First-principles data

Q: What does r2SCAN+rVV10 give for monoclinic Fr5H3Br2 (space group C2/m, no. 12)?
A: The minimum Fr–H interatomic distance is 3.05 Å and the minimum Fr–Br interatomic distance is 3.70 Å.

Task: estimate the PET-OMat-S (machine-learned potential) result for cubic Cr7Ge (space group Pm-3, no. 200).
Answer: polycrystalline longitudinal elastic wave velocity v_l 6.810 km/s, transverse sound velocity v_t of the polycrystalline aggregate 3.654 km/s and θ_D from elastic constants 533.0 K

Q: What does r²SCAN give for cubic MgHfNiCu (space group F-43m, no. 216)?
A: The K_0 is 126 GPa.

Task: estimate the r²SCAN result for ScRuSn (space group I4/mmm).
Answer: V_zz at the Sc nucleus -1.22 ×10²¹ V/m², scandium electric field gradient (EFG) asymmetry parameter 0.00, size of the Sc NMR quadrupolar coupling C_Q 6.48 MHz, maximum scandium nuclear quadrupole resonance (NQR) frequency 1.39 MHz, V_zz at the Ru nucleus 4.71 ×10²¹ V/m² and ruthenium electric field gradient (EFG) asymmetry parameter 0.29

Q: What does r²SCAN give for a (001)-oriented surface of orthorhombic LaRhS3 (space group Pnma, no. 62) (terminated by S over La)?
A: The vertical relaxation of surface sulfur (negative towards the centre of the slab) is 0.10 Å.

Task: estimate the mTASK result for orthorhombic Ag2PdO2 (space group Immm, no. 71) (structure relaxed at the r²SCAN level).
Answer: calculated minimum direct band gap 1.52 eV

Task: estimate the r2SCAN with spin–orbit coupling result for conduction-band electrons in monoclinic Ag2CdSiSeS3 (space group Cm, no. 8).
Answer: Seebeck coefficient at 600 K and a carrier concentration of 1e+18 cm⁻³ -380 μV K⁻¹, Seebeck coefficient at 600 K and a carrier concentration of 1e+19 cm⁻³ -192 μV K⁻¹ and Seebeck coefficient at 600 K and a carrier concentration of 1e+20 cm⁻³ -63 μV K⁻¹

Q: What does r²SCAN give for tetragonal Sr2AuGa4Ge3 (space group P-4m2, no. 115)?
A: The calculated band-gap energy is 0.00 eV.

Task: estimate the r²SCAN result for a (101)-oriented surface of tetragonal Nb3P (space group I-4, no. 82) (terminated by half a layer of Nb over NbP).
Answer: E_vac − E_F 3.54 eV

Q: What does r²SCAN give for NbSbO4 (space group Pna21)?
A: The distance to the convex hull is 0.0 meV/atom, the cohesive energy is 5.69 eV atom⁻¹, the mass per unit volume is 5.66 g/cm³ and the E_form (SOC) is -2.296 eV atom⁻¹.
Measurements on it find a density of 5.728 g/cm³ (stibiocolumbite, calculated from X-ray cell).

Task: estimate the r2SCAN+rVV10 result for SnGeSe4 (space group P-42c).
Answer: energy separation between the two highest valence bands 0.27 eV

Task: estimate the r²SCAN result for orthorhombic Y2HfCo (space group Pnma, no. 62).
Answer: CIE L* 77, CIELAB a* 1, color parameter b* 0.00 and chroma C* 1